First-principles data

crystal & space group & method & V/N [Å^3/atom] \\
\hline
Ti3Ir2SnO & Fd-3m & r2SCAN & 14.6 \\
Ti3Pd5 & P4/mmm & r2SCAN & 15.3 \\
Au2ZnSiO4 & No. 82 & HSEsol & 12.8 \\
Ca2MgO3 & Immm & r2SCAN & 12.3 \\